Computed values

crystal & symmetry & case & method & frequency below which heat is carried in 100 nm grains (50%) [cm-1] & frequency below which heat is carried in 100 nm grains (90%) [cm-1] \\
\hline
half-Heusler ZrPdPb & F-43m & at 300 K & r2SCAN & 64 & 140 \\